Computed values

[r2SCAN+rVV10 with HSE06 band edges] tetragonal In2AlSb3 (space group I-4m2, No. 119), Sb self-interstitial (Sb_i): (+2/+1) defect level above the top of the valence band = 0.05 eV, (+2/+1) defect level below the bottom of the conduction band = 0.88 eV, (0/-1) defect level above the top of the valence band = 0.75 eV, (0/-1) defect level below the bottom of the conduction band = 0.19 eV
[r²SCAN] glassy HfSiO4, Zr at the Hf position (ZrHf), mean over sites (remark: the same calculation in HSE06 failed its lab check; a learned potential made the glass): (+1/0) defect level above the top of the valence band = 0.00 eV, (0/-1) defect level above the top of the valence band = 4.53 eV
[r2SCAN with HSE06 band edges] tetragonal dysprosium orthoniobate (space group I41/a, No. 88), Mg at the Dy position (MgDy) (remark: 4f levels left out): (+2/+1) defect level above the top of the valence band = 0.86 eV, (+2/+1) defect level below the bottom of the conduction band = 4.59 eV, (+1/-1) defect level above the top of the valence band = 1.09 eV, (+1/-1) defect level below the bottom of the conduction band = 4.37 eV
[HSE06] tetragonal CdZnGe2P4 (space group I-4, No. 82), O at the P position (OP) (remark: further charges may be stable): (+1/-1) defect level above the top of the valence band = 1.02 eV, (+1/-1) defect level below the bottom of the conduction band = 0.83 eV
[DD-RSH-CAM] Y6WO12 (space group R-3), interstitial Y (remark: further charges may be stable): (+3/+2) defect level above the top of the valence band = 3.50 eV, (+3/+2) defect level below the bottom of the conduction band = 2.29 eV, (+2/+1) defect level above the top of the valence band = 4.42 eV
[DD-RSH-CAM] tetragonal Mg2Zn3SeS4 (space group I-4m2, No. 119), Mg vacancy defect (VMg) (remark: further charges may be stable): (0/-1) defect level above the top of the valence band = 1.77 eV, (0/-1) defect level below the bottom of the conduction band = 2.48 eV, (-1/-2) defect level above the top of the valence band = 2.15 eV, (-1/-2) defect level below the bottom of the conduction band = 2.11 eV
[HSE06] glassy ZrO2, Cl at the O position (ClO), mean over sites (remark: this method failed its lab check; a learned potential made the glass; the carrier often lies away from the defect): (+1/0) defect level above the top of the valence band = 4.48 eV, (+1/0) defect level below the bottom of the conduction band = 0.73 eV, (0/-1) defect level above the top of the valence band = 4.52 eV, (0/-1) defect level below the bottom of the conduction band = 0.69 eV, (+1/-1) defect level above the top of the valence band = 4.50 eV, (+1/-1) defect level below the bottom of the conduction band = 0.71 eV
[DD-RSH-CAM] monoclinic beryllium diphosphide (space group C2/c, No. 15), P vacancy defect (VP), site 4e at 0 0.07 0.25 (remark: further charges may be stable): (+1/0) defect level above the top of the valence band = 0.59 eV, (+1/0) defect level below the bottom of the conduction band = 0.99 eV, (0/-1) defect level above the top of the valence band = 1.38 eV, (0/-1) defect level below the bottom of the conduction band = 0.21 eV
[r2SCAN with HSE06 band edges] triclinic lanthanum pyrosilicate (space group P1, No. 1), Fe at the La position (FeLa), site 1a at 0.06 0.53 0.48 (remark: further charges may be stable): (0/-1) defect level above the top of the valence band = 2.76 eV, (0/-1) defect level below the bottom of the conduction band = 3.40 eV, (-1/-2) defect level above the top of the valence band = 5.23 eV, (-1/-2) defect level below the bottom of the conduction band = 0.93 eV
[r2SCAN with HSE06 band edges] monoclinic TmMoO4F (space group C2/m, No. 12), S at the F position (SF) (remark: further charges may be stable; 4f levels left out): (+3/+2) defect level above the top of the valence band = 1.68 eV, (+3/+2) defect level below the bottom of the conduction band = 3.54 eV, (+2/+1) defect level above the top of the valence band = 2.19 eV, (+2/+1) defect level below the bottom of the conduction band = 3.03 eV, (+1/-1) defect level above the top of the valence band = 3.39 eV, (+1/-1) defect level below the bottom of the conduction band = 1.83 eV
[r2SCAN+rVV10 with HSE06 band edges] defect chalcopyrite CdAl2Te4 (space group I-4), Te on Cd's site (remark: further charges may be stable): (+2/+1) defect level above the top of the valence band = 0.23 eV, (+2/+1) defect level below the bottom of the conduction band = 2.34 eV, (+1/0) defect level above the top of the valence band = 0.72 eV, (+1/0) defect level below the bottom of the conduction band = 1.85 eV, (0/-2) defect level above the top of the valence band = 1.60 eV, (0/-2) defect level below the bottom of the conduction band = 0.97 eV
[HSE06] cubic yttrium(III) oxide (space group Ia-3, No. 206), Ca–vacancy defect pair (CaY–VO) (remark: at or just beyond a band edge in HSE06): (-1/-2) defect level above the top of the valence band = 5.70 eV, (-1/-2) defect level below the bottom of the conduction band = -0.05 eV
[DD-RSH-CAM] tetragonal DyBi2O4I (space group P4/mmm, No. 123), O vacancy defect (VO) (remark: further charges may be stable; 4f levels left out): (+2/0) defect level above the top of the valence band = 2.11 eV, (+2/0) defect level below the bottom of the conduction band = 0.49 eV
[r2SCAN with HSE06 band edges] γ-Ca2SiO4 (space group Pnma), interstitial O: (+1/0) defect level above the top of the valence band = 0.98 eV, (+1/0) defect level below the bottom of the conduction band = 4.95 eV, (0/-1) defect level above the top of the valence band = 2.60 eV, (0/-1) defect level below the bottom of the conduction band = 3.33 eV, (-1/-2) defect level above the top of the valence band = 3.36 eV, (-1/-2) defect level below the bottom of the conduction band = 2.57 eV
[HSE06] open-framework elemental silicon (Si24), interstitial Cu atom (Cu_i): (+1/0) defect level above the top of the valence band = 1.00 eV, (+1/0) defect level below the bottom of the conduction band = 0.03 eV; vs measured: Si (Fd-3m): defect level below the conduction band = 0.15 eV (for Cu, donor, interstitial Cu)
[HSE06] ZrW2O8 (space group P213), O vacancy, site 4a at 0.48 0.48 0.48 (remark: further charges may be stable): (+2/+1) defect level above the top of the valence band = 3.77 eV, (+2/+1) defect level below the bottom of the conduction band = 1.42 eV, (+1/0) defect level above the top of the valence band = 4.22 eV, (+1/0) defect level below the bottom of the conduction band = 0.96 eV